- orthorhombic SrY₂S₄ (strontium yttrium sulfide) (Pnma), free holes: r²SCAN with spin–orbit coupling Seebeck coefficient at 300 K (doping 1e+18 per cm³) 518 μV/K, Seebeck coefficient at 300 K (doping 1e+19 per cm³) 321 μV/K, Seebeck coefficient at 300 K (doping 1e+20 per cm³) 139 μV/K, Seebeck coefficient at 300 K (doping 1e+21 per cm³) 46 μV/K
- rhombohedral KLi₆TaO₆ (potassium lithium tantalum oxide) (R-3m), free holes: r²SCAN with spin–orbit coupling Seebeck coefficient at 300 K (doping 1e+18 per cm³) 591 μV/K, Seebeck coefficient at 300 K (doping 1e+19 per cm³) 394 μV/K, Seebeck coefficient at 300 K (doping 1e+20 per cm³) 204 μV/K, Seebeck coefficient at 300 K (doping 1e+21 per cm³) 78 μV/K
- monoclinic SeTe₂Zn₃ (Cc), free holes: r²SCAN with spin–orbit coupling Seebeck coefficient at 300 K (doping 1e+18 per cm³) 452 μV/K, Seebeck coefficient at 300 K (doping 1e+19 per cm³) 265 μV/K, Seebeck coefficient at 300 K (doping 1e+20 per cm³) 113 μV/K, Seebeck coefficient at 300 K (doping 1e+21 per cm³) 34 μV/K
- rhombohedral CdS (cadmium sulfide) (R3m), free holes: r²SCAN with spin–orbit coupling Seebeck coefficient at 300 K (doping 1e+18 per cm³) 576 μV/K, Seebeck coefficient at 300 K (doping 1e+19 per cm³) 379 μV/K, Seebeck coefficient at 300 K (doping 1e+20 per cm³) 195 μV/K, Seebeck coefficient at 300 K (doping 1e+21 per cm³) 63 μV/K
- monoclinic AgC₂O₆Sc (C2/c), free holes: r²SCAN with spin–orbit coupling (remark: The holes are so heavy that they may hop rather than move in bands, which the calculation assumes) Seebeck coefficient at 300 K (doping 1e+18 per cm³) 798 μV/K, Seebeck coefficient at 300 K (doping 1e+19 per cm³) 599 μV/K, Seebeck coefficient at 300 K (doping 1e+20 per cm³) 400 μV/K, Seebeck coefficient at 300 K (doping 1e+21 per cm³) 199 μV/K
- monoclinic ScAl₇N₈ (scandium aluminum nitride) (Cm), conduction electrons: HSE06 with spin–orbit coupling Seebeck coefficient at 300 K (doping 1e+18 per cm³) -340 μV/K, Seebeck coefficient at 300 K (doping 1e+19 per cm³) -158 μV/K, Seebeck coefficient at 300 K (doping 1e+20 per cm³) -43 μV/K
- trigonal Ba₃Ag₂Zn₂P₄ (barium silver zinc phosphide) (P-3m1), conduction electrons: r²SCAN with spin–orbit coupling (remark: The undoped crystal's own electrons and holes change the coefficient by 10 μV/K or more up to 10²⁰ per cm³ at 300 K, up to 10²⁰ at 600 K and up to 10²⁰ at 900 K, and the second set's often at heavier doping and lower temperature too. Those values, of which some even have their sign reversed, hang on the overlap, and on giving electrons and holes the same relaxation time. r2SCAN can close a real gap) Seebeck coefficient at 300 K (doping 1e+21 per cm³) -38 μV/K
- trigonal F₂O₆P₂Te (P-3), free holes: HSE06 with spin–orbit coupling Seebeck coefficient at 300 K (doping 1e+18 per cm³) 640 μV/K, Seebeck coefficient at 300 K (doping 1e+19 per cm³) 442 μV/K, Seebeck coefficient at 300 K (doping 1e+20 per cm³) 248 μV/K, Seebeck coefficient at 300 K (doping 1e+21 per cm³) 89 μV/K
- rhombohedral Sn₂O₃ (tin oxide) (R-3), free holes: HSE06 with spin–orbit coupling Seebeck coefficient at 300 K (doping 1e+18 per cm³) 438 μV/K, Seebeck coefficient at 300 K (doping 1e+19 per cm³) 245 μV/K, Seebeck coefficient at 300 K (doping 1e+20 per cm³) 88 μV/K, Seebeck coefficient at 300 K (doping 1e+21 per cm³) 30 μV/K
- hexagonal As₂Ba₃P (P-62m), conduction electrons: r²SCAN with spin–orbit coupling (remark: The undoped crystal's own electrons and holes change the coefficient by 10 μV/K or more up to 10¹⁸ per cm³ at 600 K and up to 10¹⁹ at 900 K, and the second set's often at heavier doping and lower temperature too. Those values hang on the gap, and on giving electrons and holes the same relaxation time. r2SCAN usually makes a gap too narrow. HSE06 gives these bands a gap of 0.91 eV) Seebeck coefficient at 300 K (doping 1e+18 per cm³) -398 μV/K, Seebeck coefficient at 300 K (doping 1e+19 per cm³) -209 μV/K, Seebeck coefficient at 300 K (doping 1e+20 per cm³) -74 μV/K, Seebeck coefficient at 300 K (doping 1e+21 per cm³) -25 μV/K
- tetragonal Y₂Zr₈O₁₉ (yttrium zirconium oxide) (P-4m2), free holes: HSE06 with spin–orbit coupling (remark: The holes are so heavy that they may hop rather than move in bands, which the calculation assumes) Seebeck coefficient at 300 K (doping 1e+18 per cm³) 693 μV/K, Seebeck coefficient at 300 K (doping 1e+19 per cm³) 494 μV/K, Seebeck coefficient at 300 K (doping 1e+20 per cm³) 295 μV/K, Seebeck coefficient at 300 K (doping 1e+21 per cm³) 89 μV/K
- triclinic HfTi₃O₈ (hafnium titanium oxide) (P-1), free holes: r²SCAN with spin–orbit coupling Seebeck coefficient at 300 K (doping 1e+18 per cm³) 656 μV/K, Seebeck coefficient at 300 K (doping 1e+19 per cm³) 458 μV/K, Seebeck coefficient at 300 K (doping 1e+20 per cm³) 272 μV/K, Seebeck coefficient at 300 K (doping 1e+21 per cm³) 120 μV/K